Within r²SCAN+D3(BJ), Li2BiSbO4 in P2/m is found to have an electron effective mass of 0.41 m0.
A sheet of In4Se3S in Pm (2 layers) was studied in rVV10, where its electron effective mass equals 0.15 m0.
GdMgAsO in P4/nmm was studied in PBEsol, where its electron effective mass equals 0.33 m0.
H2As2ZrO6 in P-3 was studied in rVV10, where its electron effective mass equals 0.62 m0.
RbCrI3 in C2/c was studied in r²SCAN+U+rVV10, where its electron effective mass equals 3.90 m0.
CaV2O4 in C2221 was studied in r²SCAN+U, where its electron effective mass equals 19.00 m0.